DFT results

Compound  Space group  Case  experimental value  Functional  Result
rhombohedral Mg₂SnO₄  R3m  -  -  hybrid DFT (HSE06)  calculated least direct gap 2.74 eV
B1 SrO  -  -  -  PBEsol+D3  hole mass (harmonic mean over directions) 0.794 m_e
cubic K₂LiVF₆  Fm3̄m  -  -  r²SCAN+U  density 3.26 g/cm³; energy above competing phases -33 meV/atom
CuNbO2  P-6m2  -  -  r²SCAN+rVV10  density 6.77 g/cm³; energy above competing phases 202 meV/atom; cohesive energy 6.08 eV/atom
monoclinic PbI₂  C2/m  -  PbI2 (P-3m1): band gap = 2.3 eV  hybrid DFT (HSE06)  calculated least direct gap 2.99 eV
BaMg2Sn2  P4/nmm  -  -  r²SCAN, for the best-conducting or the mean polarisation  energy of the lowest plasmon for the best-conducting or the mean polarisation 11.16 eV
Ni2TeO6  P-31m  -  -  DFT (r2SCAN)  largest atomic moment 0.90 μB; magnetisation 0.00 T; size of the spin polarisation at Fermi level 0.0 %; lead of parallel spins over the best other order -7 meV per magnetic atom
monoclinic S₁₈Cl₂  C2  -  -  r²SCAN+D4  density 1.94 g/cm³; energy above competing phases 34 meV/atom
orthorhombic Cs₃LuAs₂  Immm  -  -  r²SCAN+rVV10  magnetic moment 0.00 μB per atom
tetragonal W₅Ge₃  I4/mcm  (110) surface  -  RPBE  adsorption energy of H by RPBE -0.51 eV
orthorhombic HoScB₄  Pbam  -  -  DFT (r2SCAN)  formation energy -0.63 eV per atom
tetragonal In₂ZrBr₆  P4/mnc  -  -  hybrid DFT (HSE06)  calculated least direct gap 2.92 eV
HfTaNb2N4  P-6m2  -  -  DFT-PBEsol  phonon-limited resistivity at 300 K 24.5 μΩ cm
tetragonal MnFeCo₆Pt₂Ni₆  I4̄2m  -  -  MACE-MPA-0 (machine-learned potential)  bulk modulus 196 GPa
tetragonal CsRbPdI₄  I4̄m2  -  -  hybrid DFT (HSE06)  calculated least direct gap 2.28 eV
tetragonal TiH₄As₂O₉  I4  start: HSE06  -  G0W0@HSE06  least direct gap by G0W0 from HSE06 7.02 eV; excess of the least direct gap over the band gap by G0W0 from HSE06 0.05 eV
trigonal TaMoC  P31m  -  -  DFT (r2SCAN)  density 12.24 g/cm³; cohesive energy 7.49 eV/atom; states at Fermi level 0.40 per eV per atom
monoclinic LiFe₃O₄  C2/m  -  -  r²SCAN+U  formation energy -1.67 eV per atom
zinc-blende CdS  -  -  -  DFT-PBE  energy relative to the wurtzite structure 1.10 meV/atom
orthorhombic Tl₄HgTeSe₂  Ibam  -  -  r²SCAN+rVV10  density 8.98 g/cm³; energy above competing phases 8 meV/atom; cohesive energy 2.61 eV/atom
elpasolite Rb₂KGaF₆  Fm3̄m  -  -  DFT (r2SCAN)  magnetic moment 0.00 μB per atom
cubic BaF2  Fm-3m  at 8 GPa  BaF2 (Fm-3m) at ambient pressure: band gap = 10.5 eV  HSE06@PBE  calculated band gap 9.34 eV
orthorhombic CaIrS₂O  Cmcm  at 7.5 GPa  -  r²SCAN0  calculated band gap 0.00 eV
cubic Ag₃AuTe₂  I4₁32  -  -  r²SCAN+rVV10  formation energy -0.08 eV per atom
rhombohedral Li₄Cr₃MoO₈  R3̄m  -  -  r²SCAN+U  density 4.64 g/cm³; energy above competing phases 15 meV/atom
rhombohedral Rb₃LuCl₆  R3̄  -  -  DFT-PBE  density 2.81 g/cm³; energy above competing phases 4 meV/atom; cohesive energy 3.67 eV/atom
crystal of GaSb grown at anion share 0.67 and a temperature of 400 °C, with zinc doping of 10^20.22 per cm³  -  -  -  VASP (PBEsol with hybrid band edges)  log10 of the holes per cm³ 20.22; acceptor level 0.0107 eV; log10 of the compensating charge per cm³ 16; supersaturation 0.0835 eV
CaB₂O₄-I  -  -  density = 2.702 g/cm³ (I)  hybrid DFT (HSE06)  calculated least direct gap 7.21 eV; density 2.67 g/cm³; energy above competing phases 24 meV/atom
orthorhombic LiSrLa₃MnO₈  Amm2  -  -  r²SCAN+U  magnetic moment 0.00 μB per atom
tetragonal Ra₄CoO₅  P4/nmm  -  -  DFT (r2SCAN)  largest atomic moment 2.39 μB; magnetisation 0.00 T
tetragonal Ti₅Tc₂Zn  P4/mmm  -  -  DFT (r2SCAN)  formation energy -0.36 eV per atom
trigonal Sr₂H₃I  P3̄m1  -  -  DFT (r2SCAN)  formation energy -1.01 eV per atom